Q: What does r2SCAN with HSE06 band edges give for a native Rb interstitial (Rbᵢ) in O2 Rb1 Y1 (R3̄m) (remark: further charges may be stable)?
A: The number of unpaired electrons in the +1 charge state is 0.00 and the number of unpaired electrons in the 0 charge state is 1.